Q: What does r²SCAN give for pyrite FeS₂?
A: The electron Fröhlich parameter αe is 0.128, the electron polaron binding energy Ep is 6.8 meV, the effective mass of the electron polaron is 0.45 m_e and the averaged LO-phonon energy ELO is 53 meV.

Task: estimate the r²SCAN result for MgZn3Se4 [P-43m].
Answer: electron Fröhlich parameter αe 0.467, electron polaron binding energy Ep 15 meV, effective mass of the electron polaron 0.16 m_e, Frohlich coupling strength for holes 1.07, binding energy E_pol of a hole polaron 35 meV and polaron effective mass mp* (holes) 1.0 m_e

Task: estimate the r²SCAN result for RhAuO₂ [P6₃/mmc].
Answer: electron Fröhlich parameter αe 0.100, electron polaron binding energy Ep 6.8 meV, effective mass of the electron polaron 0.56 m_e and averaged LO-phonon energy ELO 68 meV

Task: estimate the r²SCAN result for Y₃PrS₆ [P2₁/m].
Answer: electron Fröhlich parameter αe 1.55, electron polaron binding energy Ep 62 meV, effective mass of the electron polaron 1.0 m_e, Frohlich coupling strength for holes 1.65, binding energy E_pol of a hole polaron 66 meV and polaron effective mass mp* (holes) 1.1 m_e

Q: What does r²SCAN give for olivine-type ZnNa₂Cl₄?
A: The electron Fröhlich parameter αe is 2.82, the electron polaron binding energy Ep is 89 meV, the effective mass of the electron polaron is 0.83 m_e, the Frohlich coupling strength for holes is 6.70 and the averaged LO-phonon energy ELO is 30 meV.

Task: estimate the r²SCAN result for YCuO3 [Pnma].
Answer: electron Fröhlich parameter αe 0.945, electron polaron binding energy Ep 47 meV, effective mass of the electron polaron 1.5 m_e, Frohlich coupling strength for holes 1.38, binding energy E_pol of a hole polaron 70 meV and polaron effective mass mp* (holes) 3.6 m_e

Q: What does r²SCAN give for WTe₃O₁₂ [P2]?
A: The electron Fröhlich parameter αe is 1.63, the electron polaron binding energy Ep is 124 meV, the effective mass of the electron polaron is 0.81 m_e and the averaged LO-phonon energy ELO is 74 meV.

Task: estimate the r2SCAN+rVV10 and r2SCAN result for RhSeF [P3m1].
Answer: electron Fröhlich parameter αe 0.867, electron polaron binding energy Ep 31 meV, effective mass of the electron polaron 1.3 m_e, Frohlich coupling strength for holes 0.773, binding energy E_pol of a hole polaron 28 meV and polaron effective mass mp* (holes) 1.0 m_e

Task: estimate the r²SCAN result for Al₂Ga₂Sb₂O₉ [Pbam].
Answer: electron Fröhlich parameter αe 2.32, electron polaron binding energy Ep 146 meV, effective mass of the electron polaron 1.1 m_e, Frohlich coupling strength for holes 5.31, binding energy E_pol of a hole polaron 350 meV and averaged LO-phonon energy ELO 61 meV

Task: estimate the r²SCAN result for monoclinic YLiO₂.
Answer: electron Fröhlich parameter αe 2.00, electron polaron binding energy Ep 151 meV, effective mass of the electron polaron 0.73 m_e and averaged LO-phonon energy ELO 73 meV

Task: estimate the r2SCAN+rVV10 and r2SCAN result for orthorhombic GeSe.
Answer: electron Fröhlich parameter αe 0.405, electron polaron binding energy Ep 10 meV, effective mass of the electron polaron 0.29 m_e, Frohlich coupling strength for holes 0.688, binding energy E_pol of a hole polaron 18 meV and polaron effective mass mp* (holes) 1.3 m_e

Task: estimate the r²SCAN result for ZnO [P6₃mc].
Answer: electron Fröhlich parameter αe 0.713, electron polaron binding energy Ep 50 meV, effective mass of the electron polaron 0.22 m_e, Frohlich coupling strength for holes 2.11, binding energy E_pol of a hole polaron 151 meV and polaron effective mass mp* (holes) 2.9 m_e

Q: What does r²SCAN give for ErNaCs₂F₆ [Fm3̄m]?
A: The electron Fröhlich parameter αe is 4.20, the electron polaron binding energy Ep is 160 meV, the effective mass of the electron polaron is 1.2 m_e, the Frohlich coupling strength for holes is 18.9 and the averaged LO-phonon energy ELO is 36 meV.

Task: estimate the r²SCAN result for AlIn₃N₄ [Cm].
Answer: electron Fröhlich parameter αe 0.278, electron polaron binding energy Ep 21 meV, effective mass of the electron polaron 0.12 m_e, Frohlich coupling strength for holes 0.870, binding energy E_pol of a hole polaron 68 meV and averaged LO-phonon energy ELO 77 meV

Task: estimate the r²SCAN result for PrSr₂SbO₆ [P2₁/c].
Answer: electron Fröhlich parameter αe 2.49, electron polaron binding energy Ep 149 meV, effective mass of the electron polaron 0.96 m_e and averaged LO-phonon energy ELO 58 meV

Q: What does r2SCAN+rVV10 and r2SCAN give for cotunnite-type PbBr₂?
A: The electron Fröhlich parameter αe is 3.67, the electron polaron binding energy Ep is 61 meV, the effective mass of the electron polaron is 1.8 m_e and the averaged LO-phonon energy ELO is 16 meV.

Q: What does r2SCAN+rVV10 and r2SCAN give for Cu₂Ba₃Rb₂Sb₂S₁₀ [C2/m]?
A: The electron Fröhlich parameter αe is 2.53, the electron polaron binding energy Ep is 55 meV, the effective mass of the electron polaron is 1.6 m_e, the Frohlich coupling strength for holes is 4.30, the binding energy E_pol of a hole polaron is 95 meV and the averaged LO-phonon energy ELO is 21 meV.

Task: estimate the r²SCAN result for ZnCu₂SiTeS₃ [Cm].
Answer: electron Fröhlich parameter αe 0.308, electron polaron binding energy Ep 11 meV, effective mass of the electron polaron 0.25 m_e and averaged LO-phonon energy ELO 35 meV

Task: estimate the r²SCAN result for Ti₂Dy₂O₇ [Fd3̄m].
Answer: electron Fröhlich parameter αe 2.47, electron polaron binding energy Ep 201 meV, effective mass of the electron polaron 1.7 m_e and averaged LO-phonon energy ELO 79 meV

Q: What does r2SCAN+rVV10 and r2SCAN give for TiN₃Cl₃ [P1̄]?
A: The electron Fröhlich parameter αe is 5.32, the electron polaron binding energy Ep is 261 meV and the averaged LO-phonon energy ELO is 45 meV.

Q: What does r²SCAN give for β-SrCN2 [R-3m]?
A: The electron Fröhlich parameter αe is 2.65, the electron polaron binding energy Ep is 131 meV, the effective mass of the electron polaron is 1.0 m_e, the Frohlich coupling strength for holes is 3.90, the binding energy E_pol of a hole polaron is 192 meV and the polaron effective mass mp* (holes) is 3.2 m_e.

Q: What does r²SCAN give for SbO₂F [Cc]?
A: The electron Fröhlich parameter αe is 2.12, the electron polaron binding energy Ep is 124 meV, the effective mass of the electron polaron is 0.72 m_e, the Frohlich coupling strength for holes is 6.46 and the averaged LO-phonon energy ELO is 57 meV.

Task: estimate the r²SCAN result for LiH2C5O4 [P-1].
Answer: electron Fröhlich parameter αe 4.30, Frohlich coupling strength for holes 4.21 and averaged LO-phonon energy ELO 80 meV

Task: estimate the r²SCAN result for brannerite-type V₂CdO₆ [C2/m].
Answer: electron Fröhlich parameter αe 2.99, electron polaron binding energy Ep 209 meV, effective mass of the electron polaron 4.2 m_e, Frohlich coupling strength for holes 2.23, binding energy E_pol of a hole polaron 164 meV and polaron effective mass mp* (holes) 2.1 m_e